r2SCAN+D3 predicts that amorphous Si–Sb–Te–Se (18 at.% Si, 19 at.% Sb, 38.4 at.% Te and 24.6 at.% Se) (remark: a learned potential made the glass) has a formation energy E_f of -0.126 eV/atom. r2SCAN+D3 predicts that amorphous Sb18Ge15As5Se62 (remark: a learned potential made the glass) has a formation energy E_f of -0.169 eV/atom. r2SCAN gives amorphous Si-Y-O-N (cation ratio Si:Y = 56:44, N/(N+O) = 0.27) (remark: a learned potential made the glass) a formation energy E_f of -2.768 eV/atom. r2SCAN+D3 gives amorphous Ga–Ge–Si–Te–S (5 at.% Ga, 28 at.% Ge, 10 at.% Si, 29.1 at.% Te and 27.9 at.% S) (remark: a learned potential made the glass) a formation energy E_f of -0.210 eV/atom.